Simulation summary

* Heusler InNi2Zr (Fm-3m, #225): TM unit-cell volume 243.4 Å³, number of formula units Z 4, volume per atom 15.22 Å³
* CdBaO2 (P4/nmm, #129): DFT (LDA) unit-cell volume (8 atoms) 135.8 Å³
* CrV7 (P-4m2, #115): DFT-HSE06 unit-cell volume (Z = 1) 104.1 Å³, volume per atom 13.01 Å³
* Pt2Mo (P2/m, #10): DFT-r2SCAN unit-cell volume (Z = 4) 182.5 Å³, volume per atom 15.21 Å³
* Mn8C (Fm-3m): DFT-r2SCAN (remark: doubtful) unit-cell volume (Z = 4) 443.4 Å³, volume per atom 12.32 Å³
* Sc5Pt4Mg (P4/mmm): DFT-r2SCAN unit-cell volume 186.1 Å³, number of formula units Z 1, volume per atom 18.61 Å³
* CdRb4P2 (R-3m, #166): r²SCAN+rVV10 unit-cell volume (hexagonal axes, 21 atoms) 831.4 Å³
* AuAg2Na3C6 (C2/m, #12): MACE-MPA-0 (machine-learned potential) unit-cell volume 458.6 Å³, number of atoms in the cell 24
* La2CuGa (Amm2): DFT-r2SCAN unit-cell volume (Z = 2) 209.7 Å³
* ordered In0.75Al0.25Sb (C2/m, #12): SevenNet-l3i5 (machine-learned potential) unit-cell volume (16 atoms) 444.9 Å³
* Al2Ga2N3As (Pm, #6): DFT-PBEsol unit-cell volume 106.9 Å³, number of atoms in the cell 8, volume per atom 13.36 Å³
* NbZrHf2N4 (P-6m2, #187): AM05 unit-cell volume 89.24 Å³, number of atoms in the cell 8, volume per atom 11.16 Å³
* L12 Cu3Pd: r²SCAN+D3 unit-cell volume (4 atoms) 48.48 Å³
* Cd2SeTe (P3m1, #156): DFT-HSE06 unit-cell volume 513.5 Å³, number of formula units Z 4
* Sc2CaBaF10 (I4/mmm, #139): DFT-r2SCAN unit-cell volume 693.8 Å³, number of formula units Z 4
* La2SrS2F4 (I4/mmm, #139): DFT-r2SCAN unit-cell volume 325.3 Å³, number of formula units Z 2